Calculated properties

crystal & space group & system & theory & migration barrier in all three directions by its own sites alone [eV] \\
\hline
Mg1 Se2 Zn1 & P-4m2 & Mg vacancy migration, ion charge: 2, path: the easiest that leads in all three directions & r²SCAN+rVV10 on a learned potential's paths & 1.46 \\